Calculations on AlNO4 (P21) with PBE+D3 yield a cell volume V of 134.2 Å³ and a number of atoms in the cell of 12. Calculations on NbCrN (P4/nmm) with DFT-PBE yield a cell volume V (Z = 2) of 67.29 Å³ and a volume per atom of 11.22 Å³. Calculations on rubidium iodate (RbIO3) (Pmn21) with DFT (LDA) yield a cell volume V (10 atoms) of 168.2 Å³. With MACE-MPA-0 (machine-learned potential), we obtain for HfSe4Sr2 (I4/mmm) a cell volume V of 415.3 Å³ and a number of formula units Z of 2. With DFT-PBE, we obtain for PZT 50/50 (Pb2ZrTiO6) (P4/mmm) a cell volume V (10 atoms) of 135.7 Å³. Calculations on bcc platinum with HSE03 yield a cell volume V (2 atoms) of 30.62 Å³. Calculations on Ge4PbSiTe6 (P3m1) with r2SCAN+rVV10 yield a cell volume V (12 atoms) of 334.6 Å³ and a volume per atom of 27.88 Å³. Calculations on As3B2In4P3 (P1) with DFT-PBEsol yield a cell volume V of 253.9 Å³ and a number of formula units Z of 1. Calculations on Pd2TiZn (P4/mmm) with PET-OMAD-S (machine-learned potential) yield a cell volume V of 58.31 Å³ and a number of atoms in the cell of 4. With r2SCAN+rVV10, we obtain for MoN5Zr3 (P-1) a cell volume V of 417.2 Å³ and a number of atoms in the cell of 36. Calculations on GeLi2Sn3Te6 (C2/m) with PET-OMAD-S (machine-learned potential) yield a cell volume V of 643.5 Å³ and a number of formula units Z of 2. Calculations on BrClIn2O2 (Pmm2) with DFT (LDA) yield a cell volume V of 117.0 Å³ and a number of formula units Z of 1. Calculations on Mo6PdRh (Pm-3) with hybrid DFT (HSE06) yield a cell volume V (Z = 1) of 120.4 Å³. Calculations on BiGe2S6Sb (Cm) with PET-MAD-S 1.6 (machine-learned potential) yield a cell volume V of 467.4 Å³, a number of formula units Z of 2 and a volume per atom of 23.37 Å³. Calculations on AlCuRh (F-43m) with DFT (LDA) yield a cell volume V of 173.2 Å³, a number of formula units Z of 4 and a volume per atom of 14.44 Å³. Calculations on AuF5Pd (P-1) with hybrid DFT (HSE06) yield a cell volume V of 113.4 Å³ and a number of formula units Z of 1. Calculations on copper antimony ditelluride (CuSbTe2) (R-3m) with MACE-MPA-0 (machine-learned potential) yield a cell volume V (hexagonal axes) of 312.2 Å³ and a number of formula units Z of 3. Calculations on BeCd2HgS4 (R3m) with r2SCAN-L yield a cell volume V (hexagonal axes, 24 atoms) of 548.1 Å³. With DFT-PBE, we obtain for In4Ga3N6As (R3m) a cell volume V (hexagonal axes) of 680.7 Å³, a number of formula units Z of 3 and a volume per atom of 16.21 Å³. With DFT-PBEsol, we obtain for C6CaMg3 (Pm) a cell volume V (10 atoms) of 135.0 Å³. With MS0, we obtain for Sc6ZrSnO2 (Cm) a cell volume V (Z = 2) of 378.4 Å³. With DFT (r2SCAN), we obtain for Fe3O9ScSr2 (P-3m1) a cell volume V of 164.3 Å³ and a number of atoms in the cell of 15. With HISS+SOC, we obtain for potassium uranate (K2UO4) (I4/mmm) a cell volume V (14 atoms) of 244.8 Å³. With DFT (r2SCAN), we obtain for Ag2CdMg2Sc2Tl (P-4m2) a cell volume V (Z = 1) of 161.4 Å³. Calculations on AlCaIr (Pnma) with DFT-PBE yield a cell volume V of 235.1 Å³ and a number of atoms in the cell of 12. Calculations on chromium disilicide (CrSi2) (P6422) with hybrid DFT (HSE06) yield a cell volume V (Z = 3) of 102.9 Å³. Calculations on 4H-silicon carbide with DFT (r2SCAN) yield a cell volume V of 82.55 Å³ and a number of formula units Z of 4. With MACE-MPA-0 (machine-learned potential), we obtain for GaIn2P3 (P3m1) a cell volume V (12 atoms) of 298.2 Å³. With DFT-PBE, we obtain for As2CdPb (P-4m2) a cell volume V (Z = 1) of 124.7 Å³. With CHGNet 0.3.0 (machine-learned potential), we obtain for manganese aluminum boride MAB phase a cell volume V of 92.64 Å³ and a number of formula units Z of 2. With DFT (r2SCAN), we obtain for CaMg2Cu2Sn2 (R-3m) a cell volume V (hexagonal axes) of 447.7 Å³, a number of formula units Z of 3 and a volume per atom of 21.32 Å³. With SevenNet-0 (machine-learned potential), we obtain for Cd4Mn3Sc2 (Fmmm) (remark: doubtful: it relaxed to a cell whose proportions differ from the given one's by over 8%) a cell volume V (Z = 4) of 646.2 Å³.